Simulation summary

Calculations on Ag3RhF6 (Fmmm) with r2SCAN yield a calculated Eg of 0.94 eV.

Calculations on Ra3SrPo4 (Cmmm) with HSE06 yield a calculated Eg of 2.17 eV.

With r2SCAN+rVV10, we obtain for Bi1 Na1 Pb1 (Cmc2₁, orthorhombic) a calculated Eg of 0.00 eV.

With PBEsol+DMFT, we obtain for Al2 Co5 Fe1 (I4/mmm, tetragonal) a calculated Eg of 0.00 eV.

With HSE06, we obtain for Rb2O (Fm-3m) (on the lattice of K2O) a calculated Eg of 3.33 eV.

Calculations on As1 P1 Sn1 Zn1 (Cc, monoclinic) with HSE06 yield a calculated Eg of 1.14 eV.

With DD-r2SCANH with spin-orbit coupling, we obtain for Cs5 P3 Sn1 (P2₁/c, monoclinic) a calculated Eg of 1.87 eV.

With HSE06, we obtain for F6 Sn1 Yb1 (R3̄, rhombohedral) a calculated Eg of 0.43 eV.

With HSE06, we obtain for Ag1 Li1 P2 (Cc, monoclinic) a calculated Eg of 0.52 eV.

With rev-vdW-DF2, we obtain for Mo2 S5 Ta1 Te1 (P3m1, trigonal) a calculated Eg of 0.00 eV.

With HSE06, we obtain for BaSr2(AsO4)2 (R-3m) a calculated Eg of 6.10 eV.

With r2SCAN+rVV10, we obtain for Cs1 Li1 S3 Th1 (Cmcm, orthorhombic) a calculated Eg of 3.21 eV.